First-principles data

Sc4Cu3Zn (Pmmm)
functional: r2SCAN meta-GGA
electrons per atom (filled shells, Sc 3d): 2.0
band centre from the Fermi level (filled shells, Sc 3d): -1.83 eV
electrons per atom (filled shells, Cu 3d): 9.7
band centre from the Fermi level (filled shells, Cu 3d): -3.34 eV
electrons per atom (filled shells, Zn 3d): 9.9
band centre from the Fermi level (filled shells, Zn 3d): -7.30 eV

rhombohedral Al2Ni7Ca3 (R-3m, No. 166)
functional: r2SCAN meta-GGA
electrons per atom (filled shells, Ni 3d): 9.0
band centre from the Fermi level (filled shells, Ni 3d): -1.73 eV
electrons per atom (filled shells, Al 3p): 2.5
band centre from the Fermi level (filled shells, Al 3p): -3.50 eV

triclinic C24H32FeN8O4 (P-1, No. 2)
functional: r2SCAN+rVV10
electrons per atom (filled shells, N 2p): 3.3
band centre from the valence band top (filled shells, N 2p): -5.81 eV
electrons per atom (filled shells, H 1s): 0.7
band centre from the valence band top (filled shells, H 1s): -7.06 eV
electrons per atom (filled shells, Fe 3d): 6.1
band centre from the valence band top (filled shells, Fe 3d): -3.07 eV

triclinic C8H17NO8 (P-1, No. 2)
functional: r2SCAN+rVV10
electrons per atom (filled shells, N 2p): 3.6
band centre from the valence band top (filled shells, N 2p): -6.71 eV

orthorhombic Zn3Ti2Hf3 (Immm, No. 71)
functional: r2SCAN meta-GGA
electrons per atom (filled shells, Hf 5d): 3.5
band centre from the Fermi level (filled shells, Hf 5d): -1.77 eV
electrons per atom (filled shells, Ti 3d): 2.9
band centre from the Fermi level (filled shells, Ti 3d): -1.23 eV
electrons per atom (filled shells, Zn 3d): 9.9
band centre from the Fermi level (filled shells, Zn 3d): -7.29 eV

trigonal TaSeS (P-3m1, No. 164)
functional: r2SCAN+rVV10
electrons per atom (filled shells, Ta 5d): 3.8
electrons per atom (filled shells, Se 4p): 4.3
band centre from the Fermi level (filled shells, Se 4p): -3.09 eV
electrons per atom (filled shells, S 3p): 4.4
band centre from the Fermi level (filled shells, S 3p): -3.63 eV

tetragonal Rh7La3B2 (I4/mmm, No. 139)
functional: r2SCAN meta-GGA
electrons per atom (filled shells, B 2p): 2.3
band centre from the Fermi level (filled shells, B 2p): -4.29 eV

orthorhombic AgPtLa (Pmma, No. 51)
functional: r2SCAN meta-GGA
electrons per atom (filled shells, La 5d): 2.0
band centre from the Fermi level (filled shells, La 5d): -2.88 eV
electrons per atom (filled shells, La 4f): 0.2
band centre from the Fermi level (filled shells, La 4f): -2.41 eV
electrons per atom (filled shells, Pt 5d): 9.0
band centre from the Fermi level (filled shells, Pt 5d): -3.24 eV